Computed values

rhombohedral Cd5 S3 Se1 Te1 (space group R3m) was studied in Stillinger-Weber (force field), where its cell volume V (hexagonal axes) equals 811.0 Å³ and its number of atoms in the cell equals 30.

Within DFT (r2SCAN), In4GaAl3N8 (space group P3m1) is found to have a volume of the conventional unit cell of 209.3 Å³ and a number of formula units Z of 1.

Within DFT (r2SCAN), monoclinic ordered Sn0.75Ge0.25S2 (space group C2) is found to have a unit cell volume (24 atoms) of 666.7 Å³.

monoclinic Br4 Cl4 Li3 Mn2 Na1 (space group Pm) was studied in DFT (r2SCAN), where its cell volume V equals 320.3 Å³ and its number of formula units Z equals 1.